Task: estimate the r²SCAN result for ThAu<sub>2</sub>Ge<sub>2</sub> in I4/mmm, #139.
Answer: maximum ρλ over the transport axes 27.0 ×10⁻¹⁶ Ω m²

Task: estimate the r²SCAN result for Ba<sub>4</sub>Pd<sub>2</sub>Ag in Cm, #8.
Answer: maximum ρλ over the transport axes 68.3 ×10⁻¹⁶ Ω m²

Task: estimate the r²SCAN result for Sc<sub>6</sub>TeSe<sub>2</sub>S<sub>3</sub> in C2/m, #12.
Answer: maximum ρλ over the transport axes 58.8 ×10⁻¹⁶ Ω m²

Task: estimate the r²SCAN result for MgIn<sub>6</sub>Ga<sub>2</sub> in Immm, #71.
Answer: maximum ρλ over the transport axes 13.5 ×10⁻¹⁶ Ω m²